Computed values

Compound & Symmetry & System & Functional & Remark & Result \\
\hline
SrRuTeO$_{6}$ & P312 & uniaxial [0001] strain of -1.6% & r2SCAN & - & lowest optical phonon at the zone centre (negative if imaginary) 129.5 cm⁻¹ \\
Ca$_{3}$Pd$_{4}$Bi$_{2}$ & C2/m & - & r2SCAN & - & unscreened plasma energy of free electrons 2.96 eV; least unscreened plasma energy over polarisations 0.79 eV; lowest plasmon 10.71 eV; plasmonic quality −ε1/ε2 at 633 nm 0.10; sunlight absorbed by an opaque piece 47 %; daylight through a 10 nm film 33 % \\
amorphous Ti$_{0.7}$Mg$_{0.3}$O$_{1.7}$/4H-SiC heterojunction & - & - & r2SCAN with hybrid band edges & a learned potential made the glass & hole barrier 2.064 eV \\
Ti4RhIr & P4/mmm & - & r2SCAN & - & reflectance (450 nm) 55 %; reflectance (550 nm) 62 %; reflectance (633 nm) 59 %; reflectance (650 nm) 59 % \\
LaCo2Ge2 & I4/mmm & - & r2SCAN & - & elastic constant (C11) 201 GPa; elastic constant (C12) 49.5 GPa; elastic constant (C13) 75.0 GPa; elastic constant (C33) 146 GPa; elastic constant (C44) 74.9 GPa; elastic constant (C66) 66.7 GPa \\
ScAl$_{3}$C$_{3}$(0001) on a MoSe$_{2}$(0001) substrate & - & - & r2SCAN+rVV10 & - & work of separation 1.10 J/m²; shortest distance across 2.88 Å \\
TaMn2 & P63/mmc & - & r2SCAN & - & rms displacement along one axis at 0 K (Ta) 0.029 Å; rms displacement along one axis at 0 K (Mn) 0.039 Å \\
Ir$_{6}$Zn$_{3}$ZrAl$_{2}$ & Immm & -0.75% biaxial strain parallel to (100) & r2SCAN & - & lowest optical phonon at the zone centre (negative if imaginary) 85.42 cm⁻¹ \\